Computed values

Compound; Symmetry; Theory; Remark; Total spin moment per formula unit [μB]
tetragonal PdCoFe4; P4/mmm, #123; GGA-PBEsol; another spin order may be lower; 12.66
trigonal FeCo4Pd; P3m1, #156; PBEsol+SOC; another spin order may be lower; 9.35
tetragonal Rb2ZnSiSe4; I-42m, #121; r2SCAN+rVV10; -; 0.00
cubic SrVO3; Pm-3m, #221; r²SCAN; -; 1.00
monoclinic yttrium aluminum garnet; Pm, #6; r²SCAN; -; 0.00
monoclinic PdPtBi2Sb2; P2_1, #4; r²SCAN; -; 0.00
rhombohedral GdScO2; R-3m, #166; HSE06; other calculations of this phase find no net moment; 7.0
tetragonal PbHg10Ge4Te20; I-4, #82; r2SCAN+rVV10; -; 0.00
rhombohedral Na2Ti3Cl8; R3m, #160; r2SCAN+rVV10; the magnetic order is undecided; 2.00
orthorhombic Ga4Al2O7; Cmc2_1, #36; HSE06; -; 0.00
rhombohedral Sr3ScRhO6; R-3c, #167; r²SCAN; -; 0.00
orthorhombic Ru63Sn; Fmm2, #42; r²SCAN; -; 0.00
monoclinic Sr2PtAmO6; P2_1/c, #14; r²SCAN; -; 5.0
LuThRh8B8; P-4m2; r²SCAN; -; 0.00
ZrSnMoO6; Cm; rMS-RPBEl; another spin order may be lower; 2.00
orthorhombic Sr2MoO5; P2_12_12_1, #19; r2SCAN+rVV10; -; 0.00
tetragonal MnFe3N; P4/mmm, #123; LDA; -; 9.01
rhombohedral K2Ni7O14; R-3, #148; r2SCAN+U+rVV10; -; 0.00
tetragonal LiMgPS4; I-4, #82; GGA-PBE; -; 0.00
rhombohedral Na2MoBr6; R-3, #148; HISS; -; 2.00
cubic BaWO3; Pm-3m, #221; r2SCAN+rVV10; -; 0.00
tetragonal Li2CuSi2; I4_1/amd, #141; GGA-PBEsol; -; 0.00
tetragonal Ti4VSiSb2; I4/mcm, #140; r²SCAN; -; 0.00
cubic FeGa; Pm-3m, #221; r2SCAN+rVV10; -; 2.22
MnBe4; R-3m; r²SCAN; -; 0.00
orthorhombic ScAg3; Pmmn, #59; r²SCAN; -; 0.00
Be2PdS3; P-4m2; HSE06; -; 0.00
orthorhombic Ni2Se3; Cmc2_1, #36; r²SCAN; the magnetic order is undecided; 0.00
cubic perovskite lanthanum orthoferrite; -; PW91; another spin order may be lower; 3.05
orthorhombic calcium tetraboride; Pnma, #62; r²SCAN; -; 0.00
Zr3Ni2Zn; P4/mmm; r²SCAN; -; 0.00
rhombohedral Ac2Pt3Si; R-3m, #166; r²SCAN; -; 0.00